DFT results

CrTi₂B₆ in #191 by r2SCAN -> total magnetic moment per formula unit 2.00 μB
NaMg2Hf2Zr in P-6m2 by r2SCAN+rVV10 -> magnetic moment 0.00 μB per formula unit
RhNi₂Se₄ in #2 by r2SCAN -> magnetic moment 0.00 μB per formula unit
CrAgF₄ in #65 by r2SCAN+U -> net moment per formula unit 3.0 μB
LaICl3 in P21/m by r2SCAN+rVV10 -> total magnetic moment 0.00 μB per formula unit
ZrCu₂Te₃ in #12 by r2SCAN -> magnetic moment 0.00 μB per formula unit
Mn₂Nd₂O₇ in #227 by r2SCAN+U (remark: 4f moments left out) -> total spin moment 6.00 μB/formula unit
Fe₂Mn₃Si₃ in #193 by r2SCAN -> magnetic moment 12.91 μB per formula unit
Mn₇Pd in #225 by MVS (remark: doubtful: the cells may be in different spin or electronic states, so their differences needn't come from the stated change; another spin order may be lower) -> magnetic moment per formula unit 16.39 μB
Zr6N in P-31m by r2SCAN -> net moment 0.00 μB/formula unit
MoGe2 in Fddd by r2SCAN -> M_tot 0.00 μB per formula unit
Cd₂K₃F₇ in #36 by r2SCAN+rVV10 -> magnetic moment per formula unit 0.00 μB
Mg₅BaAs₄ in #164 by r2SCAN+rVV10 -> total magnetic moment 0.00 μB per formula unit
VNa₃O₄ in #114 by r2SCAN -> net magnetic moment 0.00 μB per formula unit
Pt₈Mg in #139 by r2SCAN -> net moment 0.00 μB/formula unit
Ga₄Na₃KTe₈ in #4 by r2SCAN -> net moment 0.00 μB/formula unit